Calculations on Ba2Ge in Pnma with r2SCAN with spin–orbit coupling (remark: The undoped crystal's own electrons and holes change the coefficient by 10 μV/K or more up to 10¹⁸ per cm³ at 300 K, up to 10¹⁹ at 600 K and up to 10²⁰ at 900 K, and the second set's often at heavier doping and lower temperature too. Those values, of which some even have their sign reversed, hang on the gap, and on giving electrons and holes the same relaxation time. r2SCAN usually makes a gap too narrow. HSE06 gives these bands a gap of 0.33 eV) yield an undoped Seebeck coefficient at 300 K in the density-of-states scattering model of -217 μV/K, an undoped Seebeck coefficient at 600 K in the density-of-states scattering model of -118 μV/K and an undoped Seebeck coefficient at 900 K in the density-of-states scattering model of -100 μV/K.
Calculations on InYBa2Te5 in Cmc21 with HSE06 with spin–orbit coupling yield an undoped Seebeck coefficient at 600 K in the density-of-states scattering model of -776 μV/K and an undoped Seebeck coefficient at 900 K in the density-of-states scattering model of -560 μV/K.
Calculations on AgVF6 in C2/m with r2SCAN with spin–orbit coupling (remark: The undoped crystal's own electrons and holes change the coefficient by 10 μV/K or more up to 10¹⁹ per cm³ at 900 K, and the second set's often at heavier doping and lower temperature too. Those values hang on the gap, and on giving electrons and holes the same relaxation time. r2SCAN usually makes a gap too narrow. HSE06 gives these bands a gap of 2.10 eV) yield an undoped Seebeck coefficient at 600 K in the density-of-states scattering model of 800 μV/K and an undoped Seebeck coefficient at 900 K in the density-of-states scattering model of 553 μV/K.
Calculations on PdCaBN in P4/nmm with HSE06 with spin–orbit coupling yield an undoped Seebeck coefficient at 300 K in the density-of-states scattering model of -81 μV/K, an undoped Seebeck coefficient at 600 K in the density-of-states scattering model of -56 μV/K and an undoped Seebeck coefficient at 900 K in the density-of-states scattering model of -30 μV/K.